rhombohedral SbSiSe$_{3}$ (R$\bar{3}$) | r2SCAN and r2SCAN+rVV10 | highest polar longitudinal frequency: 421 cm-1
monoclinic MnSeO$_{3}$ (P2$_{1}$/c) | r2SCAN+U and HSE06 | highest polar longitudinal frequency: 851 cm-1
triclinic cobalt vanadium oxide CoVO$_{3}$ (P$\bar{1}$) | r2SCAN+U and HSE06 | highest polar longitudinal frequency: 824 cm-1
monoclinic barium vanadium oxide Ba$_{2}$VO$_{4}$ (P2$_{1}$/c) | r2SCAN+U and HSE06 | highest polar longitudinal frequency: 801 cm-1
rhombohedral SrLaON (R3m) | DFT (r2SCAN) | highest polar longitudinal frequency: 508 cm-1
rhombohedral zinc iron vanadium oxide Zn$_{2}$FeV$_{3}$O$_{8}$ (R$\bar{3}$m) | r2SCAN+U and HSE06 | highest polar longitudinal frequency: 689 cm-1
kyanite-type Al2GeO5 (P-1) | DFT (r2SCAN) | highest polar longitudinal frequency: 936 cm-1
MnVO$_{3}$-I | r2SCAN+U and HSE06 | highest polar longitudinal frequency: 781 cm-1
trigonal AlAsO$_{4}$ (P3$_{1}$21) | DFT (r2SCAN) | highest polar longitudinal frequency: 1043 cm-1
triclinic Sr$_{2}$B$_{5}$O$_{9}$(OH)·H$_{2}$O (P1) | DFT (r2SCAN) | highest polar longitudinal frequency: 3803 cm-1
triclinic copper niobium oxide CuNb$_{2}$O$_{6}$ (P$\bar{1}$) | r2SCAN and HSE06 | highest polar longitudinal frequency: 932 cm-1
cubic barium gadolinium oxide BaGd$_{2}$O$_{4}$ (Fd$\bar{3}$m) | r2SCAN and HSE06 | highest polar longitudinal frequency: 531 cm-1
ilmenite-type CaSnO$_{3}$ | DFT (r2SCAN) | highest polar longitudinal frequency: 650 cm-1
Rb2GeSi3O9 (P63/m) | DFT (r2SCAN) | highest polar longitudinal frequency: 1146 cm-1
monoclinic LaCuTeSe (P2$_{1}$/c) | r2SCAN and r2SCAN+rVV10 | highest polar longitudinal frequency: 209 cm-1
orthorhombic NH$_{4}$BePO$_{4}$ (Pna2$_{1}$) | DFT (r2SCAN) | highest polar longitudinal frequency: 3437 cm-1
triclinic lanthanum zinc chromium oxide La$_{2}$ZnCrO$_{6}$ (P$\bar{1}$) | r2SCAN+U and HSE06 | highest polar longitudinal frequency: 713 cm-1
3R-LaCuO$_{2}$ | DFT (r2SCAN) | highest polar longitudinal frequency: 700 cm-1
monoclinic zinc manganese fluoride ZnMnF$_{4}$ (P2$_{1}$/c) | r2SCAN+U and HSE06 | highest polar longitudinal frequency: 506 cm-1
rhombohedral HoOF | DFT (r2SCAN) | highest polar longitudinal frequency: 588 cm-1
CsTe2O6 (R-3m) | DFT (r2SCAN) | highest polar longitudinal frequency: 736 cm-1
monoclinic SbS$_{2}$ (C2/m) | r2SCAN and r2SCAN+rVV10 | highest polar longitudinal frequency: 343 cm-1
hexagonal Ba$_{2}$Zn$_{2}$Sb$_{2}$O (P6$_{3}$/mmc) | r2SCAN and r2SCAN+rVV10 | highest polar longitudinal frequency: 517 cm-1
orthorhombic ZnAs | DFT (r2SCAN) | highest polar longitudinal frequency: 244 cm-1
ScSeS (P-1) | DFT (r2SCAN) | highest polar longitudinal frequency: 358 cm-1
half-Heusler LiZnAs (F$\bar{4}$3m) | DFT (r2SCAN) | highest polar longitudinal frequency: 361 cm-1
BaCu2Ge3O9·H2O (Cmcm) | r2SCAN and HSE06 | highest polar longitudinal frequency: 3415 cm-1
orthorhombic barium lanthanum indium oxide Ba$_{2}$LaInO$_{5}$ (Cmc2$_{1}$) | DFT (r2SCAN) | highest polar longitudinal frequency: 558 cm-1
orthorhombic CdC$_{2}$H$_{3}$PO$_{3}$·H$_{2}$O (Pmn2$_{1}$) | r2SCAN and r2SCAN+rVV10 | highest polar longitudinal frequency: 3541 cm-1
Sr4Mg3F14 (P-62m) | DFT (r2SCAN) | highest polar longitudinal frequency: 580 cm-1
GeNb2O6 (R3) | DFT (r2SCAN) | highest polar longitudinal frequency: 959 cm-1
monoclinic Ag$_{2}$Cu$_{2}$TeO$_{6}$ (C2/m) | r2SCAN and HSE06 | highest polar longitudinal frequency: 660 cm-1